Simulation summary

When Ba3Au2Ga2 (Immm) is calculated with DFT-r2SCAN, the N(EF) with SOC is 0.57 per eV per atom.
When GaTaIr2 (P4/mmm) is calculated with DFT-r2SCAN, the N(EF) with SOC is 0.37 per eV per atom.
We ran DFT-r2SCAN on AuSn (Pnma) and found that its N(EF) with SOC is 0.43 per eV per atom.
We ran DFT-r2SCAN on CuPd3Sb8 (R-3) and found that its N(EF) with SOC is 0.35 per eV per atom.
We ran DFT-r2SCAN on BaPtSn (C2/m) and found that its N(EF) with SOC is 0.43 per eV per atom.
We ran DFT-r2SCAN on W2TiSi6 (C222) and found that its N(EF) with SOC is 0.31 per eV per atom and its E_coh with spin-orbit coupling is 5.65 eV per atom.
We ran DFT-r2SCAN on Mo4W5V4 (C2/m) and found that its N(EF) with SOC is 0.47 per eV per atom.
We ran DFT-r2SCAN on TaZrGe2Sb2 (P4mm) and found that its N(EF) with SOC is 0.24 per eV per atom.
We ran r²SCAN+rVV10 on La4SbTeS2 (Imma) and found that its N(EF) with SOC is 0.48 per eV per atom.
When AuCaSr2Ba (P4/mmm) is calculated with DFT-r2SCAN, the N(EF) with SOC is 0.97 per eV per atom.
We ran r²SCAN+rVV10 on In2Hg2ClF (Pmc21) and found that its N(EF) with SOC is 0.09 per eV per atom.
When Ba2Mg4SnGe3 (P-4m2) is calculated with DFT-r2SCAN, the N(EF) with SOC is 0.19 per eV per atom.
When Y3In3HfTe8 (R-3m) is calculated with r²SCAN+rVV10, the N(EF) with SOC is 0.06 per eV per atom.
We ran DFT-r2SCAN on ThLuS2 (R-3m) and found that its N(EF) with SOC is 0.49 per eV per atom.
When Ta12O29(AsO4) (C2) is calculated with DFT-r2SCAN, the N(EF) with SOC is 0.17 per eV per atom.
When Y5IrAu4 (P4/mmm) is calculated with DFT-r2SCAN, the N(EF) with SOC is 0.54 per eV per atom.